Q: What does HSE06 hybrid DFT give for Cs₃TlMn₂Cl₈ [P3̄m1]?
A: The size of the largest magnetic moment inside any manganese atomic sphere is 4.28 μB.

Q: What does HSE06 hybrid DFT give for LiPbMnO4 [Imma]?
A: The size of the largest magnetic moment inside any manganese atomic sphere is 3.38 μB.

Task: estimate the HSE06 hybrid DFT result for V₃O₄F₂ [P1̄].
Answer: size of the largest magnetic moment inside any vanadium atomic sphere 1.59 μB

Q: What does HSE06 hybrid DFT give for KAgRhF₆ [P312]?
A: The size of the largest magnetic moment inside any rhodium atomic sphere is 0.62 μB.

Task: estimate the HSE06 hybrid DFT result for CeAgPa₂O₈ [F222].
Answer: size of the largest magnetic moment inside any silver atomic sphere 0.50 μB and size of the largest magnetic moment inside any oxygen atomic sphere 0.12 μB

Q: What does HSE06 hybrid DFT give for Ag3ClF5 [C2/m]?
A: The size of the largest magnetic moment inside any silver atomic sphere is 0.57 μB and the size of the largest magnetic moment inside any fluorine atomic sphere is 0.15 μB.

Task: estimate the HSE06 hybrid DFT result for Sr₂TaMoO₆ [Fm3̄m].
Answer: size of the largest magnetic moment inside any molybdenum atomic sphere 1.55 μB

Q: What does HSE06 hybrid DFT give for NaCrF₆ [Pnma]?
A: The size of the largest magnetic moment inside any chromium atomic sphere is 0.84 μB.

Q: What does HSE06 hybrid DFT give for NiV2O6·4H2O [C2/c]?
A: The size of the largest magnetic moment inside any nickel atomic sphere is 1.72 μB.

Task: estimate the HSE06 hybrid DFT result for SrIn(BO₃)₂ [R3̄].
Answer: size of the largest magnetic moment inside any oxygen atomic sphere 0.12 μB

Q: What does HSE06 hybrid DFT give for Cs₅RbZnFeO₅ [Cm]?
A: The size of the largest magnetic moment inside any iron atomic sphere is 3.29 μB and the size of the largest magnetic moment inside any oxygen atomic sphere is 0.14 μB.

Q: What does HSE06 hybrid DFT give for Ag₃Ni₃PtO₈ [C2/m]?
A: The size of the largest magnetic moment inside any nickel atomic sphere is 1.26 μB and the size of the largest magnetic moment inside any oxygen atomic sphere is 0.15 μB.

Task: estimate the HSE06 hybrid DFT result for manganostibite (Mn₇SbO₈(AsO₄)).
Answer: size of the largest magnetic moment inside any manganese atomic sphere 4.23 μB

Task: estimate the HSE06 hybrid DFT result for C₂₀H₂₀Br₂CuN₄O₄ [P1̄].
Answer: size of the largest magnetic moment inside any copper atomic sphere 0.66 μB

Task: estimate the HSE06 hybrid DFT result for KNaMnO2 [Cccm].
Answer: size of the largest magnetic moment inside any manganese atomic sphere 3.93 μB

Task: estimate the HSE06 hybrid DFT result for Cs₂KMnI₆ [P3̄m1].
Answer: size of the largest magnetic moment inside any manganese atomic sphere 4.43 μB